Calculated properties

Co2CrSe4 (space group P-42m) | rVV10 (remark: another spin order may be lower) | magnetic moment 2.03 μB per formula unit
RuTlCs2F6 (space group Fm-3m, #225) | r²SCAN | magnetic moment 1.0 μB per formula unit
CeTi2Si (space group Cmcm) | r²SCAN | magnetic moment 0.00 μB per formula unit
Co3Fe (space group Pm-3m) | r2SCAN+rVV10 | magnetic moment 8.01 μB per formula unit
Au3Ni4Co (space group Cmmm, #65) | HSE06 (remark: doubtful: the cell isn't fully relaxed; another spin order may be lower) | magnetic moment 5.98 μB per formula unit
Pd2LiAs (space group Fm-3m, #225) | PBEsol | magnetic moment 0.00 μB per formula unit
sodium beryllate (space group Ibam, #72) | r²SCAN | magnetic moment 0.00 μB per formula unit
AgCoEr (space group Imma, #74) | r2SCAN+SOC (remark: another spin order may be lower) | magnetic moment 3.80 μB per formula unit
Bi2Ni2O5 (space group P21212) | r2SCAN+U+rVV10 | magnetic moment 0.00 μB per formula unit
Pt2CuB2 (space group P-3m1) | r²SCAN | magnetic moment 0.00 μB per formula unit
mercury(II) molybdate (space group C2/c, #15) | HSE06 | magnetic moment 0.00 μB per formula unit
FeRb2O3 (space group Cmcm, #63) | r2SCAN+U (remark: the magnetic order is undecided) | magnetic moment 4.00 μB per formula unit
Pb3CdZn2O12H6 (space group P21/c, #14) | r2SCAN+rVV10 | magnetic moment 0.00 μB per formula unit
OsCrBa2O6 (space group P63mc, #186) | PBE+U | magnetic moment 0.00 μB per formula unit
Nb5Ba5O17 (space group Immm, #71) | PBEsol | magnetic moment 0.00 μB per formula unit
TiMn2Mg4O8 (space group I4/mmm, #139) | HSE06 | magnetic moment 0.00 μB per formula unit